| Formula | Space group | Functional | Result |
|---|---|---|---|
| BiSbI | Cm | PET-OMAD-S+D3(BJ) (machine-learned potential) | cell volume V 750.5 Å³; number of formula units Z 8 |
| P | Pa-3 | rev-vdW-DF2 | cell volume V 261.5 Å³; number of atoms in the cell 8; volume per atom 32.69 Å³ |
| platinum germanide PtGe₄ | P3₁21 | r²SCAN+rVV10 | cell volume V (15 atoms) 267.0 Å³ |
| CoCu intermetallic | Amm2 | PBEsol | cell volume V (12 atoms) 130.4 Å³; volume per atom 10.87 Å³ |
| TaBaAsO₂ | P4/mmm | PBEsol | cell volume V (5 atoms) 88.35 Å³; volume per atom 17.67 Å³ |
| barium aluminum telluride BaAl₂Te₄ | P4/nbm | r²SCAN+rVV10 | cell volume V (Z = 2) 490.6 Å³ |
| Cu₂CaGeS₄ | I-42m | r²SCANh | cell volume V 326.9 Å³; number of atoms in the cell 16 |
| magnesium zinc molybdenum telluride Mg₁₂Zn₃MoTe₁₆ | I-42m | r²SCAN+rVV10 | cell volume V 2067 Å³; number of atoms in the cell 64 |